DFT results

MnNi5P (P4/mmm) was studied in DFT (r2SCAN), where its bulk modulus equals 193 GPa.
Ti5Pd4Pt (P4/mmm, #123) was studied in DFT (r2SCAN), where its bulk modulus equals 174 GPa.
Within DFT (LDA), GeRuO4 (Cmmm, #65) is found to have a bulk modulus of 264 GPa.
Cd2Ga2Se5 (P21) was studied in r²SCAN+rVV10, where its bulk modulus equals 40 GPa.
Within MACE-MPA-0 (machine-learned potential), ordered Co5Si0.5Ge0.5 (Imm2, #44) is found to have a bulk modulus of 196 GPa.
Ti4RhPd (P4/mmm) was studied in hybrid DFT (HSE06), where its bulk modulus equals 165 GPa.
Within r²SCAN+rVV10, Ca2Sn2Bi (P4/mbm, #127) is found to have a bulk modulus of 45 GPa.
Within DFT (r2SCAN), Ti2RhPtCu2Al2 (P-4m2, #115) is found to have a bulk modulus of 179 GPa.
ordered Hf0.5Zr0.5NiPdIn (P-4m2, #115) was studied in DFT (r2SCAN), where its bulk modulus equals 155 GPa.
Within DFT (r2SCAN), Mg3IrCu (Cmcm) is found to have a bulk modulus of 76 GPa.
Ba(OH)Br·2H2O (P4/nmm, #129) was studied in r²SCAN+rVV10, where its bulk modulus equals 31 GPa.
Within r²SCAN+rVV10, Cu2Ga2Te3Se (C2) is found to have a bulk modulus of 61 GPa.